Calculated properties

Task: estimate the DFT (r2SCAN) result for tetragonal Rh4TaSc3 (P4/mmm, #123).
Answer: elastic constant C11 212 GPa, elastic constant C12 91.4 GPa, elastic constant C13 119 GPa, elastic constant C33 197 GPa, elastic constant C44 60.2 GPa and elastic constant C66 51.9 GPa

Task: estimate the DFT (r2SCAN) result for monoclinic Ta2Zr4C5 (C2/m, #12).
Answer: elastic constant C44 166 GPa, elastic constant C55 173 GPa, elastic constant C66 149 GPa, elastic constant C15 -18.4 GPa, elastic constant C25 26.0 GPa and elastic constant C35 10.2 GPa

Task: estimate the DFT (r2SCAN) result for monoclinic Nb3Hf2Si4 (P21/c, #14).
Answer: elastic constant C46 -1.8 GPa

Q: What does DFT (r2SCAN) give for Mg4Ir7As6 (Im-3m)?
A: The elastic constant C11 is 272 GPa, the elastic constant C12 is 124 GPa and the elastic constant C44 is 69.6 GPa.

Q: What does DFT (r2SCAN) give for monoclinic Al2GaN3 (Cc, #9)?
A: The elastic constant C11 is 412 GPa, the elastic constant C12 is 121 GPa, the elastic constant C13 is 83.9 GPa, the elastic constant C22 is 412 GPa, the elastic constant C23 is 84.2 GPa and the elastic constant C33 is 450 GPa.

Q: What does r2SCAN+rVV10 give for monoclinic HfCl4 (P2/c, #13)?
A: The elastic constant C46 is -3.0 GPa.

Task: estimate the DFT (r2SCAN) result for NbCr4Al (F-43m).
Answer: elastic constant C11 337 GPa, elastic constant C12 165 GPa and elastic constant C44 110 GPa

Task: estimate the DFT (r2SCAN) result for triclinic K2B4O5(OH)4·H2O (P-1, #2).
Answer: elastic constant C11 59.9 GPa, elastic constant C12 22.9 GPa, elastic constant C13 24.7 GPa, elastic constant C22 56.0 GPa, elastic constant C23 19.4 GPa and elastic constant C33 56.2 GPa

Q: What does r2SCAN+rVV10 give for monoclinic La4N2Se3 (C2/c, #15)?
A: The elastic constant C46 is 5.4 GPa.

Task: estimate the r2SCAN+rVV10 result for triclinic C10H4Br4N2 (P-1, #2).
Answer: elastic constant C44 4.7 GPa, elastic constant C55 4.4 GPa, elastic constant C66 9.4 GPa, elastic constant C14 -1.9 GPa, elastic constant C15 -1.2 GPa and elastic constant C16 6.0 GPa

Task: estimate the r2SCAN+rVV10 result for triclinic In2(N2H6)F8·2H2O (P-1, #2).
Answer: elastic constant C45 2.5 GPa, elastic constant C46 1.1 GPa and elastic constant C56 -2.8 GPa

Q: What does r2SCAN+rVV10 give for ZnGa2TeSe3 (P1)?
A: The elastic constant C24 is -5.2 GPa, the elastic constant C25 is -0.3 GPa, the elastic constant C26 is 3.1 GPa, the elastic constant C34 is -4.6 GPa, the elastic constant C35 is -4.1 GPa and the elastic constant C36 is 0.1 GPa.